Sr3V2O7 in I4/mmm | r²SCAN+U | highest magnetic moment on any atom: 0.76 Bohr magnetons | saturation magnetisation μ_0M_s: 0.00 T | FM stabilisation energy against the most favourable competing order: -2 meV per magnetic atom
Sr2AlTiS5 in Cmc21 | r2SCAN | modulus of elasticity in shear: 30.7 GPa | elastic modulus (E): 77.1 GPa | transverse contraction ratio: 0.26 | ρ: 3.39 g/cm3 | bulk modulus (K): 52.1 GPa | universal elastic anisotropy (AU): 0.60
SiB3(110) [Imma]/Ag2ZnSiS4(010) [Pc] stack | r²SCAN+rVV10 with HSE06 band edges | ΔEv (SiB3 relative to Ag2ZnSiS4): 0.39 eV | ΔEc (SiB3 relative to Ag2ZnSiS4): -0.40 eV
tetragonal ordered PbZr0.25Ti0.75O3 in I4mm, tetragonal, N atom occupying an O lattice site, site 8d at 0.25 0 0.82 | r²SCAN with HSE06 band edges | ZPL energy for electron capture by the 0 charge state: 2.60 eV | relaxation energy for electron capture in charge state 0: 0.99 eV | mean phonon energy Eph for capture of an electron by the 0 charge state: 54 meV | lower bound on the HR factor for electron capture at charge 0: 18.2 | classical nonradiative multiphonon (NMP) barrier for electron capture in charge state 0: 0.66 eV | PL band maximum ħω_max for radiative capture of a CBM electron in charge state 0: 1.61 eV
NiB in Cmcm | r2SCAN | slope of ω(P) for the highest-energy phonon: 3.5 cm-1/GPa | −∂ln ν/∂ln V for the topmost phonon mode: 1.21 | lowest mode gamma of vibrations at 50 cm-1 or higher: 1.21 | bulk modulus: 274 GPa
Ba5Pt2AlO11 in Pnma | r2SCAN | magnitude of ms(Pt) with SOC: 0.07 Bohr magnetons | total spin magnetization with SOC: 0.38 μB per formula unit
orthorhombic MnSc2NpO8 in Cmmm, orthorhombic | HSE06 | theoretical E_gap: 2.62 eV
orthorhombic silver sulfide (Ag2S) in Cmcm, orthorhombic | r2SCAN | Vzz at the S nucleus: -1.47 ×10²¹ V/m² | EFG asymmetry (S): 0.20 | absolute value of eQV_zz/h at the sulfur nucleus: 2.46 MHz | highest S NQR frequency: 1.24 MHz
tetragonal Ag4SiTe5 in I4, tetragonal | r²SCAN+rVV10 | Si–Te nearest-neighbor distance: 2.58 Å | Ag–Te nearest-neighbor distance: 2.80 Å
TiRhPtAu in Pmmm, on the lattice of ZrRhPtAu | MS-B86bl | theoretical E_gap: 0.00 eV
tetragonal ordered CuIn0.5Ga0.5Se2 in I-4, tetragonal, +2% uniaxial strain along [110] | SevenNet-0 (machine-learned potential) | energy relative to the unstrained structure: 1.335 meV/atom | σ (uniaxial, tension positive): 0.892 GPa
Cs2ZnCl4 in Pnma | r²SCAN+rVV10 | modulus of elasticity in shear: 8.0 GPa | elastic modulus (E): 20.6 GPa | transverse contraction ratio: 0.29 | ρ: 3.50 g/cm3 | bulk modulus (K): 16.4 GPa | universal elastic anisotropy (AU): 0.17; vs experimental value: density = 3.329 g/cm³ (pycnometry)
trigonal SrCa2O3 in P-3m1, trigonal | r2SCAN | temperature coefficient of the valence band edge at room temperature (fixed lattice): 0.25 meV/K | zero-point renormalization of the valence band maximum at fixed lattice parameters: 228 meV | valence band edge shift at room temperature (fixed lattice): 258 meV
ZnSnF6 in R-3, -1.5% biaxial strain in the (0001) plane | DD-RSH-CAM | theoretical E_gap: 10.72 eV
orthorhombic Sc4CoIn in Immm, orthorhombic | r2SCAN | atomic volume: 21.3 Å³/atom
cubic Sr12Au6In in Im-3, cubic | r2SCAN | N_4d(EF) of Sr in states/(eV·Sr atom): 0.78 | N_5d(EF) of Au in states/(eV·Au atom): 0.036 | N_5s(EF) of In in states/(eV·In atom): 0.009 | N_5p(EF) of In in states/(eV·In atom): 1.35